When rhombohedral Ba₂SrTeO₆ in R-3 is calculated with Meep, on r²SCAN with the gap of HSE06, the zone efficiency of a planar lens at 532 nm is 20.5 %.